Calculated properties

[r²SCAN] amorphous La2O3, W on La's site, mean over sites, Fermi level at the valence band's top, against bcc W and double hcp La (remark: the same calculation in HSE06 failed its lab check; a learned potential made the glass): defect formation energy (q = +3) = -2.54 eV, defect formation energy (q = +2) = -0.01 eV, defect formation energy (q = +1) = 2.58 eV, defect formation energy (q = 0) = 5.68 eV, defect formation energy (q = -1) = 9.03 eV
[r²SCAN] non-crystalline zirconium-oxygen (33.3 at.% Zr and 66.7 at.% O), Cl at an interstitial site (Cl_i), mean over sites, Fermi level at the valence band's top, against Cl2 molecules (remark: the same calculation in HSE06 failed its lab check; a learned potential made the glass): defect formation energy (q = +1) = 0.26 eV, defect formation energy (q = 0) = 1.47 eV, defect formation energy (q = -1) = 2.11 eV